r²SCAN+rVV10 run on Fe2B (001) deposited on ZrGeO4 (001) (remark: this method failed a lab check: work of separation) finished: separation work = 2.03 J/m2
r²SCAN+rVV10 run on Er (0001) deposited on cubic HfO2 (111) (remark: this method failed a lab check: work of separation) finished: separation work = 2.15 J/m2
r²SCAN+rVV10 run on P-421c Pd4Se(100) on R-3m Ba3V2O8(01-12) (remark: this method failed a lab check: work of separation) finished: separation work = 0.83 J/m2
r²SCAN+rVV10 run on MnIr (112) deposited on Si3Ge (112) [diamond structure (110)] (remark: this method failed a lab check: work of separation) finished: separation work = 4.08 J/m2
r²SCAN+rVV10 run on NiTiO3 (0001) deposited on ZnTe (111)B finished: separation work = 1.09 J/m2, shortest film–substrate distance = 1.99 angstrom, interface dipole = -1.12 eV
r²SCAN+rVV10 run on TaB2 (10-12) deposited on cubic TaN (100) finished: separation work = 4.07 J/m2, shortest film–substrate distance = 2.16 angstrom, contact potential difference Φ(TaB2) − Φ(TaN) = 0.943 eV
r²SCAN+rVV10 run on SnSb2Te4 (0001) deposited on KTbS2 (10-11) finished: separation work = 0.227 J/m2, shortest film–substrate distance = 3.23 angstrom, interface dipole = 0.747 eV
r²SCAN+rVV10 run on Sb(0001) on SrMoO4(001) (scheelite structure) (remark: this method failed a lab check: a work of adhesion's change between two substrates) finished: ideal work of separation (W_sep) = 0.30 J/m2, work of adhesion (capped at twice the metal surface energy) = 0.30 J/m2, equilibrium contact angle = 91 °
r²SCAN+rVV10 run on Fm-3m RbBr(100) on I4/mmm Ba2HfS4(001) finished: separation work = 0.555 J/m2, shortest film–substrate distance = 3.17 angstrom, interface dipole = -0.808 eV
r²SCAN+rVV10 run on TmNiSb (110) deposited on RbErO2 (10-14) finished: separation work = 0.964 J/m2, shortest film–substrate distance = 2.00 angstrom, interface dipole = 2.98 eV
r²SCAN+rVV10 run on Al (111)/B-terminated aluminium diboride-structured VB2 (0001) finished: ideal work of separation (W_sep) = 2.81 J/m2, work of adhesion (capped at twice the metal surface energy) = 2.06 J/m2, equilibrium contact angle = 0 °, equilibrium interfacial distance d0 = 1.99 angstrom
r²SCAN+rVV10 run on PtCoO2 (01-12) deposited on Nb3B4 (011) finished: separation work = 3.74 J/m2, shortest film–substrate distance = 2.00 angstrom, contact potential difference Φ(PtCoO2) − Φ(Nb3B4) = 0.71 eV
r²SCAN+rVV10 run on MoSe2 (0001) deposited on K2Te (111) finished: separation work = 0.27 J/m2, shortest film–substrate distance = 3.49 angstrom, interface dipole = 0.95 eV
r²SCAN+rVV10 run on Ta2AlC (0001) deposited on TbNiSb (110) (remark: this method failed a lab check: work of separation) finished: separation work = 3.37 J/m2
r²SCAN+rVV10 run on Pd (111)/Al2O3 (11−20) (corundum type) (remark: this method failed a lab check: a work of adhesion's change between two substrates) finished: ideal work of separation (W_sep) = 1.23 J/m2, work of adhesion (capped at twice the metal surface energy) = 1.23 J/m2, equilibrium contact angle = 111 °; vs measured: Pd on Al2O3: work of adhesion = 0.477 J/m² (polycrystal, liquid metal)
r²SCAN+rVV10 run on R-3m Ge4As2Te7(0001) on P63/mmc MoTe2(0001) finished: separation work = 0.28 J/m2, shortest film–substrate distance = 3.85 angstrom